1. Nb1 Ni5 Pt6 (space group Cmmm, No. 65): r2SCAN meta-GGA ρλ figure of merit along the worst transport axis 12.9 ×10⁻¹⁶ Ω m², charge-current spin polarization P_j 22 %
2. Au1 Na2 Sb1 (space group Cmcm, No. 63), at 300 K: r²SCAN+rVV10 lattice contribution to the thermal conductivity 0.92 W/m-K, isotopically pure lattice thermal conductivity 0.92 W/m-K, κ_L at 100 nm grain size 0.72 W/m-K, lattice thermal diffusivity (D_lat) 0.58 mm²/s, volumetric specific heat at constant volume 1.60 MJ/(m³ K), heat-capacity-weighted anharmonic linewidth-to-frequency ratio in percent 5.8
3. Co3 Nb1 P2 (space group Pm, No. 6): r²SCAN+rVV10 volumetric mass density 7.91 g cm⁻³, energy relative to the most stable decomposition products 15 meV per atom, crystal binding energy relative to isolated atoms 5.49 eV atom⁻¹, density of states at the Fermi level 0.32 per eV per atom
4. Bi2 Zr7 (space group P-62m, No. 189): r2SCAN meta-GGA B_0 95 GPa
5. C2 Sb1 Te1 Ti4 (space group P-6m2, No. 187): r2SCAN meta-GGA Im ε_inter at ħω = 3 eV 12, Im ε_inter at ħω = 5 eV 13
6. Ag2 In1 Pt1 Sc4 (space group R-3m, No. 166): r2SCAN meta-GGA shear modulus 35.7 GPa, Young modulus 95.4 GPa, Poisson's ratio ν 0.33, volumetric mass density 7.36 g cm⁻³, bulk modulus −V(∂P/∂V) 96.2 GPa, universal elastic anisotropy (A_U) 0.77
7. Ca1 Se3 Sn2 (space group P-3m1, No. 164): DFT (PBEsol) atomic volume 26.4 Å³/atom
8. Ag2 Mg1 Sb1 (space group I4/mmm, No. 139): r2SCAN meta-GGA intensity reflection coefficient at 450 nm 54 %, intensity reflection coefficient at 550 nm 53 %, intensity reflection coefficient at 633 nm 59 %, intensity reflection coefficient at 650 nm 60 %